scandium gallium carbide Sc6Ga2C in Fm-3m by DFT (r2SCAN) -> reflectance dip wavelength 460 nm, R at the reflectance dip 40 %
intermetallic TaZn2Ga4 in I4/mmm by DFT (r2SCAN) -> stiffness coefficient c11 200 GPa, stiffness coefficient c12 43.7 GPa, stiffness coefficient c13 73.6 GPa, stiffness coefficient c33 178 GPa, stiffness coefficient c44 73.2 GPa, stiffness coefficient c66 53.9 GPa
cesium zinc arsenide CsZnAs in P4/nmm by PET-OMAD-S (machine-learned potential) -> cell volume per atom 27.4 Å3/atom
magnesium nickel silicide Mg2Ni5Si4 in Fmmm by DFT (r2SCAN) -> hyperbolic bandwidth 0.00 eV, average interband contribution to Im(ε) in the 800–2500 nm range 37
AsP2O7 in P1 by hybrid DFT (HSE06) -> calculated Eg (direct) 4.20 eV, bandgap calculated with spin–orbit coupling (SOC) 4.20 eV
Sr2BiGaO6 in I4/m, holes by r2SCAN+SOC (remark: The undoped crystal's own electrons and holes change the coefficient by 10 μV/K or more up to 10¹⁹ per cm³ at 900 K, and the second set's often at heavier doping and lower temperature too. Those values hang on the gap, and on giving electrons and holes the same relaxation time. r2SCAN usually makes a gap too narrow. HSE06 gives these bands a gap of 1.80 eV) -> Seebeck coefficient at 300 K and a carrier concentration of 1e+18 cm⁻³ 749 μV K⁻¹, Seebeck coefficient at 300 K and a carrier concentration of 1e+19 cm⁻³ 550 μV K⁻¹, Seebeck coefficient at 300 K and a carrier concentration of 1e+20 cm⁻³ 352 μV K⁻¹, Seebeck coefficient at 300 K and a carrier concentration of 1e+21 cm⁻³ 160 μV K⁻¹
thorium disilicide in P6/mmm by DFT (r2SCAN) -> magnetization M 0.00 μ_B/atom
sodium lithium neptunium sulfide Na2LiNpS4 in P2/m by DFT (r2SCAN) -> EFG Vzz (Li) -0.04 ×10²¹ V/m², quadrupole asymmetry parameter for lithium 0.56, magnitude of the Li quadrupole coupling constant 0.038 MHz, highest Li NQR frequency 0.020 MHz
Tl3Pu2SnTe6 in C2/m, 119Sn Mössbauer spectrum by r2SCAN+rVV10 -> chemical isomer shift of tin relative to SnO2 or CaSnO3 3.60 mm/s, Mössbauer quadrupole splitting of tin 0.23 mm/s, EFG Vzz (Sn) -2.73 ×10²¹ V/m², quadrupole asymmetry parameter for tin 0.30
lithium thallium indium fluoride Li2TlInF6 in R-3 by DFT (r2SCAN) -> distance between the nearest lithium and fluorine atoms 1.81 angstrom, distance between the nearest indium and fluorine atoms 2.08 angstrom, distance between the nearest thallium and fluorine atoms 2.78 angstrom
palladium platinum indium boride Pd2Pt4In2B in I4/mmm by DFT (r2SCAN) -> electronic DOS at the Fermi energy 0.28 per eV per atom
α-cristobalite germanium oxide, uniaxial strain ε = -0.8% along [110] by G0W0+BSE -> exciton binding energy (lowest direct state) 0.837 eV, n_BSE(589 nm) 1.729 [expt.: unstrained GeO2 (amorphous): refractive index = 1.608 (at 589 nm, 293 K)]
CaZn2O10P2 in Pbcn by DFT (r2SCAN) -> average Bader volume per Ca atom 12.7 Å3, average Bader volume per Zn atom 10.7 Å3, average Bader volume per P atom 2.8 Å3, average Bader volume per O atom 16.3 Å3
Kr in P63/mmc by r2SCAN+D3(BJ) -> cell volume per atom 46.3 Å3/atom
Ba2LaBiO6 in I4/m by DFT (r2SCAN) -> average Bader volume per Ba atom 24.6 Å3, average Bader volume per La atom 17.6 Å3, average Bader volume per Bi atom 12.3 Å3, average Bader volume per O atom 15.2 Å3
cesium americium selenide CsAmSe2 in R-3m by r2SCAN+rVV10 -> DOS-weighted average of E − EF over occupied Se 4p states -2.16 eV
intermetallic Sr3Mg3In2Ga in P-62m by r2SCAN+SOC -> ΔEf -0.38 eV/atom
zinc tetracyanidoborate in P-3m1 by r2SCAN+rVV10 shifted to the HSE06 gap -> n∞ 1.62, ε∞ 2.62, optical constant n at 589 nm 1.64, Δn (long-wavelength limit) 0.014, birefringence at 589 nm 0.015, Abbe number Vd 51
Fd-3m Si(100) on P63mc ZnO(10-10), fit 4 by r2SCAN+rVV10 with HSE06 band edges -> barrier height for holes going from Si to ZnO 2.42 eV, barrier height for electrons going from ZnO to Si 1.01 eV [expt.: the interface of ZnO with Si: valence band offset = 3.37 eV (Si's edge is the higher, film, B-doped hydrogenated microcrystalline Si on Al-doped ZnO, corrected for band bending, hard X-ray photoelectron spectroscopy)]
Zn2NCl in I-42d by DFT (r2SCAN) -> energy above the hull (EAH) 14 meV per atom, cohesive energy 2.89 eV/atom, calculated density 4.56 g/cm3
BaZn3V2O8(OH)2 in R-3m by DFT (r2SCAN) -> B/G ratio 2.63, longitudinal sound velocity vL 5.73 km s⁻¹, transverse sound velocity 2.88 km s⁻¹, average speed of sound 3.23 km s⁻¹, θ_Debye 422 K, amorphous limit of the lattice thermal conductivity 1.2 W/(m K)
intermetallic CoPd6Cu in P4/mmm by DFT (r2SCAN) -> magnetization 0.39 T, spin polarisation P(EF) -46 %
intermetallic Fe2NiPt3 in Cmmm by DFT (r2SCAN) -> 400–700 nm absorption cross section per volume of a sphere in water in the small-particle limit 11 μm²/μm³, 700–1350 nm absorption cross section per volume of a sphere in water in the small-particle limit 4.2 μm²/μm³
ZrSi2(010) (Cmcm) on top of SrCuAs(10-10) (P63/mmc) by r2SCAN+rVV10 (remark: this method failed a lab check: work of separation) -> ideal work of separation (W_sep) 1.80 J m⁻²
Heusler Co2ZrSn in Fm-3m by DFT (r2SCAN) -> average Bader volume per Co atom 14.6 Å3, average Bader volume per Zr atom 13.3 Å3, average Bader volume per Sn atom 18.9 Å3
intermetallic VCr3 in Fm-3m by DFT (r2SCAN) -> imaginary dielectric function ε2 (interband only) at 0.5 eV 44, imaginary dielectric function ε2 (interband only) at 0.75 eV 15, imaginary dielectric function ε2 (interband only) at 1 eV 3.3, imaginary dielectric function ε2 (interband only) at 1.25 eV 4.9, imaginary dielectric function ε2 (interband only) at 1.5 eV 9.9, imaginary dielectric function ε2 (interband only) at 2 eV 30
strontium magnesium selenide Sr2MgSe3 in Cmc21 by hybrid DFT (HSE06) -> calculated Eg 3.12 eV
Th2CdN2Se2 in P42/nmc by r2SCAN shifted to the HSE06 gap -> calculated onset–gap separation (E_onset − E_gap) 0.06 eV, direct absorption onset at α = 10 μm⁻¹ 3.37 eV, 589 nm absorption coefficient due to k-conserving transitions 0.00 per μm, η_max of an ideal 0.5 μm thick solar cell (direct transitions only) 12.2 %
fergusonite lutetium orthoniobate, Lu 4d core electrons, reference: lutetium, in space group 194 by DFT (r2SCAN) -> core-level shift -1.51 eV, initial-state BE shift -3.51 eV, screening contribution to the core-level shift 2.00 eV
bismuth manganese selenide Bi4MnSe7 in C2/m by r2SCAN+rVV10 -> B/G ratio 1.84, longitudinal sound velocity vL 3.08 km s⁻¹, transverse sound velocity 1.73 km s⁻¹, average speed of sound 1.92 km s⁻¹, θ_Debye 190 K, amorphous limit of the lattice thermal conductivity 0.40 W/(m K)
Cu8Ga2Al in C2/m by DFT (r2SCAN) -> real permittivity ε′ at 633 nm -11, imaginary permittivity ε″ at 633 nm 9.9
Y3ThN4 in Cmmm by DFT (r2SCAN) -> shear modulus G 113 GPa, Young's modulus 277 GPa